DFT results

| Crystal | Space group | Theory | Result |
|---|---|---|---|
| In₂STe₂ | Imm2, #44 | r2SCAN meta-GGA | unit-cell volume 340.2 Å³; number of formula units Z 2 |
| YTi₂O₅ | Pmmn, #59 | r2SCAN meta-GGA | unit-cell volume (16 atoms) 203.2 Å³ |
| TaTiO₄ | P2₁/c, #14 | MACE-MPA-0 (machine-learned potential) | unit-cell volume (Z = 2) 125.9 Å³ |
| ordered ZnS₀.₂₅Se₀.₅Te₀.₂₅ | P3m1, #156 | MACE-MPA-0 (machine-learned potential) | unit-cell volume (16 atoms) 389.0 Å³ |
| BaSr2MgSb2O | I4mm | r2SCAN meta-GGA | unit-cell volume (14 atoms) 424.9 Å³; volume per atom 30.35 Å³ |
| Cu₃AuO₂ | R3̄m, #166 | r2SCAN+U | unit-cell volume (hexagonal axes) 253.1 Å³; number of atoms in the cell 18 |
| Sr2ZnTeO6 | I4/m | r2SCAN meta-GGA | unit-cell volume 251.2 Å³; number of atoms in the cell 20 |
| SbAs₃Te₆ | R3m, #160 | r2SCAN+rVV10 | unit-cell volume (hexagonal axes) 881.7 Å³; number of atoms in the cell 30 |
| MgSiO3 | Cm | DFT (PBE) | unit-cell volume (20 atoms) 214.5 Å³ |
| Pd₆AgAu₅ | Cmmm, #65 | r2SCAN meta-GGA | unit-cell volume (24 atoms) 390.5 Å³ |
| KTaOCl₄ | C2, #5 | r2SCAN meta-GGA | unit-cell volume (14 atoms) 347.9 Å³ |
| TaP₂ | P6/mmm, #191 | r2SCAN meta-GGA | unit-cell volume (Z = 1) 43.82 Å³ |